Simulation summary

According to r2SCAN, a (11-20) slab of SrTiO3 (strontium titanate) (R-3c) (2 O termination above O) has a surface energy of 1.25 J/m2.

At the r2SCAN+D3(BJ)-ATM level, a (001) slab of Ag-Cu compound AgCu4 (C2/m) (t_film = 4.1 Å) shows a density of states within about 0.2 eV of the Fermi level of 0.285 states/eV per atom.

At the r2SCAN+rVV10 level, a (10-11) slab of lutetium niobium chloride (LuNb6Cl18) (R-3) (Cl termination above 2 Cl) shows a work function of 5.54 eV.

According to r2SCAN+rVV10, rubidium potassium mercury arsenide (RbKHg2As2) (P-3m1) has a bulk modulus of 32 GPa.

According to r2SCAN, LiZn3 (P63/mmc) has a bulk modulus of 69 GPa.

According to r2SCAN+rVV10, a-Si52B7N23H18 (2.011 g/cc) (remark: a learned potential made the glass; this method failed its lab check; its conductivities tend to be low) has a Allen-Feldman thermal conductivity (100 K) of 0.332 W/(m K), a Allen-Feldman thermal conductivity (150 K) of 0.453 W/(m K), a Allen-Feldman thermal conductivity (200 K) of 0.527 W/(m K), a Allen-Feldman thermal conductivity (250 K) of 0.575 W/(m K), a Allen-Feldman thermal conductivity (400 K) of 0.645 W/(m K) and a Allen-Feldman thermal conductivity (500 K) of 0.665 W/(m K).

At the r2SCAN level, Ag2MoO4 (silver molybdate) (Fd-3m) shows a highest phonon at Γ with LO-TO splitting of 866 cm⁻¹.

At the PBEsol level, the Rh-Pt-Cu compound RhPt2Cu (Pmmm) shows a lowest optical phonon at the zone centre (negative if imaginary) of 88.92 cm⁻¹.